First-principles data

According to DFT-r2SCAN, ZnO [P3m1] (remark: signs depend on the cell's orientation) has a piezoelectric stress coefficient (e15) of -0.50 C/m², a piezoelectric stress coefficient (e22) of 0.00 C/m², a piezoelectric stress coefficient (e31) of -0.59 C/m² and a piezoelectric stress coefficient (e33) of 1.17 C/m².